Computed values

* intermetallic Zr₂FeRu [P4/mmm]: DFT-r2SCAN mean interband ε2 from 800 to 2500 nm 37
* intermetallic ScNi₂Al₃ [P6/mmm]: DFT-r2SCAN mean interband ε2 from 800 to 2500 nm 38
* copper iridium sulfide (Cu₃Ir₃S₈) [R3̄m]: DFT-r2SCAN mean interband ε2 from 800 to 2500 nm 15
* Y₆PtAs₂Te₃ [C2/m]: r2SCAN+rVV10 mean interband ε2 from 800 to 2500 nm 15
* calcium lanthanum telluride (CaLa₄Te₅) [I4/mmm]: r2SCAN+rVV10 mean interband ε2 from 800 to 2500 nm 6.9
* Y2Pt3Cu [P63/mmc]: DFT-r2SCAN mean interband ε2 from 800 to 2500 nm 40
* Ce₂ONSe [P3m1]: DFT-r2SCAN mean interband ε2 from 800 to 2500 nm 1.6
* intermetallic CaZrTaIr₂ [I4̄m2]: DFT-r2SCAN mean interband ε2 from 800 to 2500 nm 26
* intermetallic Mg₂Pd₄Cu₃ [C2/m]: DFT-r2SCAN mean interband ε2 from 800 to 2500 nm 27
* tantalum iron germanide (Ta₂Fe₃Ge) [P6₃/mmc]: DFT-r2SCAN mean interband ε2 from 800 to 2500 nm 49
* lanthanum rhodium phosphide (La₃Rh₄P₄) [Immm]: DFT-r2SCAN mean interband ε2 from 800 to 2500 nm 22
* intermetallic Ba₂AgGa₄Al₃ [P4̄m2]: DFT-r2SCAN mean interband ε2 from 800 to 2500 nm 29